PBE predicts that LuMnFe2Be2 in Cmmm has an energy of formation of -0.09 eV per atom.
PW91 gives the Nb-Pt compound NbPt in P63/mmc, hexagonal an energy of formation of -0.14 eV per atom.
PET-OMat-S (machine-learned potential) gives the Mn-Pt-Ni compound Mn2PtNi in Pmmm, orthorhombic an energy of formation of -0.20 eV per atom.
r²SCAN gives TlRuO4 (thallium ruthenium oxide) in C2/c, monoclinic an energy of formation of -0.83 eV per atom.
r²SCAN gives ZrPtSi in Pnma an energy of formation of -1.24 eV per atom.
r²SCAN gives V4FeB2P in I4/mcm an energy of formation of -0.80 eV per atom.
r²SCAN predicts that Mg2TaN3 (magnesium tantalum nitride) in Cmc21, orthorhombic has an energy of formation of -1.27 eV per atom.
r²SCAN gives CrNiGe in Pnma an energy of formation of -0.22 eV per atom.
PET-MAD-S 1.6+D3(BJ) (machine-learned potential) gives GeN2Zn in R-3m, rhombohedral an energy of formation of 0.01 eV per atom.
HSEsol gives Li5GaSe4 (lithium gallium selenide) in P-42m, tetragonal an energy of formation of -1.22 eV per atom.
r²SCAN predicts that L10 HgPt has an energy of formation of 0.02 eV per atom.
r²SCAN predicts that Co3H (cobalt hydride) in Immm, orthorhombic has an energy of formation of 0.09 eV per atom.